DFT results

According to r2SCAN meta-GGA, AgSr₂F₆ (Cmce) has a bulk modulus divided by modulus of rigidity of 2.27, a longitudinal speed of sound of 4.81 km s⁻¹, a transverse speed of sound of 2.53 km s⁻¹, a mean acoustic wave velocity of 2.83 km s⁻¹, a Debye temperature (ΘD) of 337 K and a minimum lattice contribution to the thermal conductivity of 0.88 W/mK.

According to r²SCAN+rVV10, La₈PTe₄S₃ (R3̄m) (remark: metallic, and in good metals electrons carry most of the heat) has a bulk modulus divided by modulus of rigidity of 1.84, a longitudinal speed of sound of 4.44 km s⁻¹, a transverse speed of sound of 2.49 km s⁻¹, a mean acoustic wave velocity of 2.77 km s⁻¹, a Debye temperature (ΘD) of 267 K and a minimum lattice contribution to the thermal conductivity of 0.55 W/mK.

According to r2SCAN meta-GGA, AlMg₅Sc₆ (Cmmm) (remark: metallic, and in good metals electrons carry most of the heat) has a bulk modulus divided by modulus of rigidity of 1.56, a longitudinal speed of sound of 6.36 km s⁻¹, a transverse speed of sound of 3.74 km s⁻¹, a mean acoustic wave velocity of 4.14 km s⁻¹, a Debye temperature (ΘD) of 437 K and a minimum lattice contribution to the thermal conductivity of 0.97 W/mK.

According to r2SCAN meta-GGA, Au₂Pd₃Ba (P6/mmm) (remark: metallic, and in good metals electrons carry most of the heat) has a bulk modulus divided by modulus of rigidity of 2.50, a longitudinal speed of sound of 3.75 km s⁻¹, a transverse speed of sound of 1.91 km s⁻¹, a mean acoustic wave velocity of 2.14 km s⁻¹, a Debye temperature (ΘD) of 233 K and a minimum lattice contribution to the thermal conductivity of 0.56 W/mK.

According to r2SCAN meta-GGA, SnSm₂S₅ (Pbam) has a bulk modulus divided by modulus of rigidity of 1.83, a longitudinal speed of sound of 5.03 km s⁻¹, a transverse speed of sound of 2.83 km s⁻¹, a mean acoustic wave velocity of 3.15 km s⁻¹, a Debye temperature (ΘD) of 336 K and a minimum lattice contribution to the thermal conductivity of 0.77 W/mK.

According to r2SCAN meta-GGA, ZnCu₂Hf (Fm3̄m) (remark: metallic, and in good metals electrons carry most of the heat) has a bulk modulus divided by modulus of rigidity of 2.84, a longitudinal speed of sound of 4.45 km s⁻¹, a transverse speed of sound of 2.18 km s⁻¹, a mean acoustic wave velocity of 2.45 km s⁻¹, a Debye temperature (ΘD) of 300 K and a minimum lattice contribution to the thermal conductivity of 0.83 W/mK.

According to r2SCAN meta-GGA, Sn₃Mg₂O₈ (P6₃mc) has a bulk modulus divided by modulus of rigidity of 2.10, a longitudinal speed of sound of 6.20 km s⁻¹, a transverse speed of sound of 3.35 km s⁻¹, a mean acoustic wave velocity of 3.73 km s⁻¹, a Debye temperature (ΘD) of 484 K and a minimum lattice contribution to the thermal conductivity of 1.4 W/mK.

At the r2SCAN meta-GGA level, Au₄RhTi (Cm) (remark: metallic, and in good metals electrons carry most of the heat) shows a bulk modulus divided by modulus of rigidity of 3.66, a longitudinal speed of sound of 3.58 km s⁻¹, a transverse speed of sound of 1.60 km s⁻¹, a mean acoustic wave velocity of 1.81 km s⁻¹, a Debye temperature (ΘD) of 210 K and a minimum lattice contribution to the thermal conductivity of 0.58 W/mK.